## Co6GeB2 (Immm)
DFT (r2SCAN) results
mean Bader charge (Co): 0.12 e
mean Bader charge (Ge): 0.04 e
mean Bader charge (B): -0.39 e

## Bi2Ge2O7 (C2/m), (010) surface, Bi termination above 2 O, from the bulk band edges
DFT (r2SCAN) results
surface electron affinity: 3.18 eV

## BaAuSb (P63/mmc), holes
r²SCAN + SOC results
remark: The undoped crystal's own electrons and holes change the coefficient by 10 μV/K or more up to 10²⁰ per cm³ at 300 K, up to 10²⁰ at 600 K and up to 10²⁰ at 900 K, and the second set's often at heavier doping and lower temperature too. Those values, of which some even have their sign reversed, hang on the overlap, and on giving electrons and holes the same relaxation time. r2SCAN can close a real gap
Seebeck coefficient at 300 K (doping 1e+18 per cm³): 17 μV/K
Seebeck coefficient at 300 K (doping 1e+19 per cm³): 21 μV/K
Seebeck coefficient at 300 K (doping 1e+21 per cm³): 18 μV/K

## Cd2OTe (I-42d)
DFT (r2SCAN) results
volume: 23.8 Å³/atom

## In6AlAs6Sb (R3m), at 1 GPa
PET-MAD-S 1.6 (machine-learned potential) results
remark: without LO-TO splitting
highest zone-center phonon: 372 cm-1

## Nb2VAlB8 (P6/mmm)
DFT (r2SCAN) results
mean interband ε2 from 800 to 2500 nm: 32

## CaMgSiO4 (Pnma)
DFT (r2SCAN) results
theoretical least direct gap: 5.68 eV

## film of cubic RuAl (110) on cubic CsCl (110)
r²SCAN+rVV10 with HSE06 band edges results
remark: this method failed a lab check: a barrier's change between two metals on one substrate
electron barrier: 2.29 eV
hole barrier: 4.30 eV

## Na3TmBi2Se6 (C2/m)
r²SCAN+rVV10 results
formation energy: -1.23 eV/atom

## BiNiTe (P3m1)
r²SCAN+rVV10 results
interband ε2 (3 eV): 10
interband ε2 (5 eV): 6.9

## amorphous In60Sn24Si16 oxide
r²SCAN+rVV10 results
remark: a learned potential made the glass
electronic dielectric constant: 3.99
static dielectric constant: 13.4

## Zr8C4O3 (C2/m)
DFT (r2SCAN) results
resistivity times mean free path along worst axis: 25.3 ×10⁻¹⁶ Ω m²

## Cu2MgSiTeSe3 (Cm), CB electrons
HSE06 + SOC results
Seebeck coefficient at 300 K (doping 1e+18 per cm³): -273 μV/K
Seebeck coefficient at 300 K (doping 1e+19 per cm³): -108 μV/K
Seebeck coefficient at 300 K (doping 1e+20 per cm³): -49 μV/K

## Nb5Rh (Cmmm)
DFT (r2SCAN) results
resistivity times mean free path along worst axis: 14.3 ×10⁻¹⁶ Ω m²

## ilmenite CdSnO3
r²SCAN+rVV10 results
formation energy: -1.71 eV/atom

## Sr2Ta2O7 (Cmc21), holes
HSE06 + SOC results
highest power factor over relaxation time (300 K): 15 ×10¹⁰ W/(m K² s)
highest power factor over relaxation time (600 K): 30 ×10¹⁰ W/(m K² s)
highest power factor over relaxation time (900 K): 41 ×10¹⁰ W/(m K² s)